CaSi (Cmcm) by DFT-r2SCAN => electronic density of states at the Fermi level N(EF) 0.42 per eV per atom
K₂MnS₂ (Ibam) by LAK => total magnetic moment per atom 1.00 μB/atom
cubic ZrP₂O₇ (Pa-3) by DFT-r2SCAN (remark: has imaginary modes) => maximum imaginary frequency in the phonon spectrum (given as negative) -83 cm-1, phonon cut-off frequency ν_max 1287 cm-1
Fm-3m BaTe(100) on Fm-3m PbTe(110), fit 2 by r2SCAN+rVV10 => W_sep 0.425 J m⁻², minimum atom–atom distance between film and substrate 3.21 Å, interface dipole -0.553 eV
ordered InSb₀.₅P₀.₅ (P-4m2) by PBEsol+D3(BJ) (remark: doubtful: it includes the strain energy of another functional's geometry) => alloy formation enthalpy from the F-43m parent compounds InP and InSb 50.80 meV/atom
Nb₄PtC₂ (Cmcm) by DFT-r2SCAN => 450 nm reflectance 49 %, 550 nm reflectance 52 %, 633 nm reflectance 58 %, 650 nm reflectance 58 %
BaCdB₂O₅ (C2) by HSE06+BSE => lowest direct exciton binding energy 0.799 eV, excitation energy of the lowest-lying bright excitonic state 4.121 eV, real part of the complex refractive index at 589 nm with excitonic effects 1.859
CaRhAs₂ (P4/nmm) by DFT-r2SCAN => mean Bader effective charge QB of Ca 1.41 e, mean Bader effective charge QB of Rh -0.32 e, mean Bader effective charge QB of As -0.54 e
TiPt₈(100) surface (I4/mmm), t_film = 4.1 Å by PET-OMAD-S (machine-learned potential) => surface energy per unit area 2.44 J m⁻²
SnSi₅ (I-4m2), uniaxially strained by +3% along [001] by DFT-r2SCAN => calculated lowest direct band-gap energy E_dir 0.615 eV
Co6Al5Si (Cmmm) by DFT-r2SCAN => rms vibrational amplitude of cobalt along a single axis at T = 298 K 0.059 Å, rms vibrational amplitude of aluminum along a single axis at T = 298 K 0.061 Å, rms vibrational amplitude of silicon along a single axis at T = 298 K 0.063 Å
CsRbLi₂HfSe₄ (P2) by DFT-HSE06 => lowest Γ-point phonon frequency excluding acoustic modes (imaginary reported as negative) 19.67 cm-1